Calculated properties

crystal, space group, lab value, theory, spin magnetic moment of Co [μ_B]
RbCoF3, Pm-3m, "RbCoF3 (phase not stated): ordered moment 3 μB (for Co, 4.2 K)", PBE+U, 2.62